Simulation summary

At the r²SCAN+rVV10 level, C30H24CoN4O8 (P-1, No. 2) shows an elastic constant (C45) of -12.4 GPa, an elastic constant (C46) of -3.7 GPa and an elastic constant (C56) of -1.3 GPa. According to DFT-r2SCAN, NaZn(SO4)F (C2/c, No. 15) has an elastic constant (C44) of 18.2 GPa, an elastic constant (C55) of 37.0 GPa, an elastic constant (C66) of 26.2 GPa, an elastic constant (C15) of 9.0 GPa, an elastic constant (C25) of -1.3 GPa and an elastic constant (C35) of -8.2 GPa. At the r²SCAN+rVV10 level, In2Te (Cmcm, No. 63) shows an elastic constant (C44) of 5.4 GPa, an elastic constant (C55) of 10.5 GPa and an elastic constant (C66) of 40.8 GPa. At the DFT-r2SCAN level, FeCoP6 (C2/m, No. 12) shows an elastic constant (C46) of 0.4 GPa. According to DFT-r2SCAN, Y3Si5ON9 (Pbcm, No. 57) has an elastic constant (C11) of 324 GPa, an elastic constant (C12) of 91.1 GPa, an elastic constant (C13) of 107 GPa, an elastic constant (C22) of 370 GPa, an elastic constant (C23) of 117 GPa and an elastic constant (C33) of 344 GPa. At the DFT-r2SCAN level, γ-Ge3N4 (Fd-3m, No. 227) shows an elastic constant (C11) of 404 GPa, an elastic constant (C12) of 169 GPa and an elastic constant (C44) of 244 GPa. According to DFT-r2SCAN, Zr4Ir3Pd (Pm, No. 6) has an elastic constant (C11) of 238 GPa, an elastic constant (C12) of 163 GPa, an elastic constant (C13) of 153 GPa, an elastic constant (C22) of 273 GPa, an elastic constant (C23) of 152 GPa and an elastic constant (C33) of 158 GPa. According to DFT-r2SCAN, CsYP4O12 (P21/c, No. 14) has an elastic constant (C44) of 55.0 GPa, an elastic constant (C55) of 36.1 GPa, an elastic constant (C66) of 42.8 GPa, an elastic constant (C15) of -8.8 GPa, an elastic constant (C25) of -15.5 GPa and an elastic constant (C35) of -7.0 GPa. At the r²SCAN+rVV10 level, Ba2Zn2SnAs4 (C2/m, No. 12) shows an elastic constant (C46) of 12.3 GPa. At the DFT-r2SCAN level, CaMgAgSn2 (I-4m2, No. 119) shows an elastic constant (C11) of 77.9 GPa, an elastic constant (C12) of 34.3 GPa, an elastic constant (C13) of 33.1 GPa, an elastic constant (C33) of 110 GPa, an elastic constant (C44) of 25.2 GPa and an elastic constant (C66) of 14.4 GPa. According to DFT-r2SCAN, Ba2Co5Ge4 (C2/m, No. 12) has an elastic constant (C11) of 158 GPa, an elastic constant (C12) of 11.4 GPa, an elastic constant (C13) of 31.2 GPa, an elastic constant (C22) of 141 GPa, an elastic constant (C23) of 47.5 GPa and an elastic constant (C33) of 102 GPa. At the DFT-r2SCAN level, fergusonite TbNbO4 shows an elastic constant (C44) of 59.2 GPa, an elastic constant (C55) of 82.6 GPa, an elastic constant (C66) of 55.2 GPa, an elastic constant (C15) of 30.0 GPa, an elastic constant (C25) of -1.3 GPa and an elastic constant (C35) of -25.9 GPa. At the DFT-r2SCAN level, Pb2TmSbO6 (C2/c) shows an elastic constant (C46) of 11.0 GPa. At the DFT-r2SCAN level, Y3IrIn3Ge2 (P-62m, No. 189) shows an elastic constant (C11) of 158 GPa, an elastic constant (C12) of 53.6 GPa, an elastic constant (C13) of 59.9 GPa, an elastic constant (C33) of 169 GPa and an elastic constant (C44) of 74.1 GPa. At the DFT-r2SCAN level, Pt2InSn2 (P63/mmc, No. 194) shows an elastic constant (C11) of 157 GPa, an elastic constant (C12) of 103 GPa, an elastic constant (C13) of 91.3 GPa, an elastic constant (C33) of 183 GPa and an elastic constant (C44) of 52.1 GPa. At the r²SCAN+rVV10 level, K4BaV2S8 (Ibam) shows an elastic constant (C44) of 10.8 GPa, an elastic constant (C55) of 13.2 GPa and an elastic constant (C66) of 10.3 GPa.